Crystal, Space group, Method, Average LO phonon energy [meV]
magnesium tin nitride (MgSnN2), I-42d, DFT (r2SCAN), 82
MgSc2Te4, Fd-3m, r2SCAN+rVV10 and r2SCAN, 30
cubic Ca3PCl3, -, r2SCAN+rVV10 and r2SCAN, 37
GaSnIrS2, Cm, DFT (r2SCAN), 30